Task: estimate the r2SCAN result for tetragonal BaPtIn3 in I4mm.
Answer: absorption cross section per unit volume of a small sphere in water from 400 to 700 nm 24 μm²/μm³ and absorption cross section per unit volume of a small sphere in water from 700 to 1350 nm 4.7 μm²/μm³

Task: estimate the r2SCAN result for CsErP2O7 in P21/c.
Answer: Vzz at the Cs nucleus -6.61 ×10²¹ V/m², electric field gradient asymmetry η at the cesium nucleus 0.47, size of the Cs NMR quadrupolar coupling CQ 0.549 MHz and highest nuclear quadrupole resonance frequency of cesium 0.115 MHz

Q: What does r2SCAN give for BaSr7Ti8O24 in Pm-3m?
A: The ρ is 5.24 g cm⁻³, the energy relative to competing phases is 3 meV atom⁻¹ and the cohesive energy is 6.45 eV atom⁻¹.

Task: estimate the r2SCAN result for orthorhombic Ga10Si2O19 in Cmc2_1.
Answer: CBM effective mass 0.35 m0

Q: What does r2SCAN+rVV10 give for monoclinic Tl2Ag2NpSe4 in C2/m?
A: The volume per atom is 26 A^3/atom.

Q: What does r2SCAN give for orthorhombic MoNi14Pt in Amm2?
A: The saturation magnetisation μ_0M_s is 0.56 T and the spin polarization at EF is -66 %.

Task: estimate the r2SCAN result for AlTaO4 in P21/c (at 300 K).
Answer: ω at 50% κph accumulation (100 nm grains) 102 cm^-1 and ω at 90% κph accumulation (100 nm grains) 273 cm^-1

Q: What does r2SCAN+rVV10 give for monoclinic SrGeO3(10-1) with a cubic Al(111) overlayer?
A: The shortest distance across the interface is 1.82 Å and the dipole potential step across the interface is 0.846 eV.

Task: estimate the r2SCAN result for monoclinic Ba3In2(PO4)4 in P2_1/c.
Answer: heat capacity per unit mass at constant volume and 298 K 0.420 J/(g K)

Q: What does r2SCAN+U+rVV10 give for triclinic Co3O2(TeO3) in P-1?
A: The ρ is 6.09 g cm⁻³ and the energy relative to competing phases is 61 meV atom⁻¹.

Task: estimate the r2SCAN result for rhombohedral Cu3TeS3F in R3m.
Answer: elastic stiffness constant C11 108 GPa, elastic stiffness constant C12 49.5 GPa, elastic stiffness constant C13 45.8 GPa, elastic stiffness constant C33 107 GPa, elastic stiffness constant C44 13.0 GPa and elastic stiffness constant C14 -6.8 GPa

Q: What does r2SCAN+rVV10 with HSE06 band edges give for P-3m1 CaMg2As2(0001) on Fm-3m ScN(100)?
A: The VBO (film − the substrate) is 0.48 eV and the CBO (film − the substrate) is 1.40 eV.

Q: What does r2SCAN+SOC give for monoclinic SrZn(SeO3)2 in P2_1/c?
A: The valence-band spin splitting Δv is 0.00 meV, the VB spin-splitting coefficient α is 0.00 eV Å, the magnitude of the conduction-band spin splitting is 0.00 meV and the conduction-band spin-splitting coefficient α is 0.00 eV Å.

Q: What does r2SCAN give for orthorhombic Pd5Sn in Cmme (remark: metallic, and in good metals electrons carry most of the heat)?
A: The Pugh ratio (K/G) is 3.65, the longitudinal sound velocity is 4.53 km s⁻¹, the sound velocity vT (shear mode) is 2.03 km s⁻¹, the mean sound velocity vm is 2.29 km s⁻¹, the Debye temperature TD is 273 K and the κph,min is 0.77 W/m-K.

Q: What does r2SCAN+rVV10 give for monoclinic Ta7S12 in C2/m?
A: The Ta–S nearest-neighbor distance is 2.45 Å.

Task: estimate the r2SCAN and r2SCAN+rVV10 result for rhombohedral Zn3Al2Te6 in R3.
Answer: highest polar LO phonon frequency 324 cm^-1